HSE06 with spin–orbit coupling predicts that the interface of Ge with SiGe (28.125% Ge), pseudomorphic on Si$_{0.1875}$Ge$_{0.8125}$(001) has an electron barrier from the first layer into the second of -0.517 eV, a hole barrier from the first layer into the second of 0.487 eV, a calculated first layer's gap of 0.710 eV and a calculated second layer's gap of 0.680 eV.

HSE06 with spin–orbit coupling gives the interface of HgMgS (18.75% Hg) with Zn$_{0.375}$Mg$_{0.625}$S$_{0.1875}$Se$_{0.75}$Te$_{0.0625}$, pseudomorphic on Zn$_{0.625}$Cd$_{0.375}$Se(001) an electron barrier from the first layer into the second of 0.362 eV, a hole barrier from the first layer into the second of -0.635 eV, a calculated first layer's gap of 3.10 eV and a calculated second layer's gap of 2.83 eV.

HSE06 with spin–orbit coupling predicts that MgS/Hg0.5Zn0.5S on GaAs(001) has an electron barrier from the first layer into the second of -1.693 eV, a hole barrier from the first layer into the second of -1.264 eV, a calculated first layer's gap of 4.534 eV and a calculated second layer's gap of 1.577 eV.

HSE06 with spin–orbit coupling gives the interface of Hg$_{0.1875}$Mg$_{0.8125}$Se$_{0.1875}$Te$_{0.8125}$ with CdTe, pseudomorphic on CdTe(001) an electron barrier from the first layer into the second of -0.230 eV, a hole barrier from the first layer into the second of -0.401 eV, a calculated first layer's gap of 1.898 eV and a calculated second layer's gap of 1.266 eV.

a dielectric-dependent hybrid with spin–orbit coupling gives PbHfO3/LaScO3 on PbHfO3(001) (remark: this method failed a lab check: barrier for electrons) an electron barrier from the first layer into the second of 1.79 eV.

HSE06 with spin–orbit coupling predicts that the interface of AlAs with InAlP (68.75% In), pseudomorphic on GaAs(001) has an electron barrier from the first layer into the second of 0.148 eV, a hole barrier from the first layer into the second of 0.017 eV, a calculated first layer's gap of 1.971 eV and a calculated second layer's gap of 2.137 eV.

HSE06 with spin–orbit coupling gives the interface of AlGaAs (37.5% Al) with AlAsP (6.25% P), pseudomorphic on AlAs$_{0.75}$P$_{0.25}$(110) an electron barrier from the first layer into the second of -0.343 eV, a hole barrier from the first layer into the second of 0.402 eV, a calculated first layer's gap of 1.854 eV and a calculated second layer's gap of 1.913 eV.

HSE06 with spin–orbit coupling gives the interface of AlAsSb (43.75% Sb) with InAsSb (12.5% Sb), pseudomorphic on InAs(001) an electron barrier from the first layer into the second of -0.997 eV, a hole barrier from the first layer into the second of -0.158 eV, a calculated first layer's gap of 1.291 eV and a calculated second layer's gap of 0.136 eV.

HSE06 with spin–orbit coupling gives the interface of Si with SiGe (37.5% Ge), pseudomorphic on Si(001) an electron barrier from the first layer into the second of 0.125 eV, a hole barrier from the first layer into the second of -0.392 eV, a calculated first layer's gap of 1.123 eV and a calculated second layer's gap of 0.856 eV.

HSE06 with spin–orbit coupling predicts that the interface of GaAs with AlAs, pseudomorphic on In$_{0.3125}$Ga$_{0.6875}$As(001) has an electron barrier from the first layer into the second of 0.247 eV, a hole barrier from the first layer into the second of 0.597 eV, a calculated first layer's gap of 0.954 eV and a calculated second layer's gap of 1.80 eV. In experiments on the interface of AlAs with GaAs, the valence band offset is 0.45 eV (in size, p-p heterojunction, charge transport analysis). In experiments on the interface of GaAs with AlAs, the conduction band offset is 0.29 eV (AlAs's edge is the higher, 300 K).

HSE06 with spin–orbit coupling predicts that the interface of GaAsP (87.5% P) with In$_{0.0625}$Al$_{0.875}$Ga$_{0.0625}$P, pseudomorphic on GaAs$_{0.125}$P$_{0.875}$(001) has an electron barrier from the first layer into the second of -0.540 eV, a hole barrier from the first layer into the second of 0.583 eV, a calculated first layer's gap of 2.149 eV and a calculated second layer's gap of 2.192 eV.

a dielectric-dependent hybrid with spin–orbit coupling predicts that PbSnO3/KNb0.75Sb0.25O3 on KNb0.75Sb0.25O3(001) (remark: this method failed a lab check: barrier for electrons) has an electron barrier from the first layer into the second of -0.633 eV.